Computed values

compound & symmetry & method & result \\
\hline
MgZn$_{2}$P$_{2}$ & P4$_{2}$/nmc & LAK & magnetic moment 0.00 μB per formula unit \\
Ca$_{6}$LuPt$_{3}$ & P6$_{3}$mc & PBE & total spin moment per formula unit 0.00 μB \\
calcium diazenide & I4/mmm & r2SCAN & total magnetic moment 0.00 μB per formula unit \\
Be$_{2}$GeSiN$_{4}$ & Pmc2$_{1}$ & r2SCAN & magnetic moment 0.00 μB per formula unit \\